Calculated properties

compound & space group & theory & energy above hull (E_hull) [meV per atom] & atomization energy per atom [eV per atom] & density [g/cc] & heat of formation with spin-orbit effects included [eV per atom] \\
\hline
AlGaIr2Mn2Ta2 & P-4m2, #115 & r²SCAN & 55 & 5.90 & 14.07 & -0.519 \\